With r2SCAN meta-GGA, we obtain for ordered AlSb<sub>0.5</sub>As<sub>0.5</sub> (P-4m2) a conduction band edge slope dE_c/dT at room temperature with fixed lattice parameters of -0.14 meV/K, a ZPR_c at fixed lattice constants of -26 meV and an electron–phonon renormalisation of the conduction band minimum at room temperature with fixed lattice parameters of -55 meV.